First-principles data

When electrons in ZnIn2TeS3 (P1) is calculated with r²SCAN + spin-orbit coupling, the Seebeck coefficient (1e+18 cm⁻³ doping, 600 K) is -380 uV/K, the Seebeck coefficient (1e+19 cm⁻³ doping, 600 K) is -193 uV/K and the Seebeck coefficient (1e+20 cm⁻³ doping, 600 K) is -67 uV/K.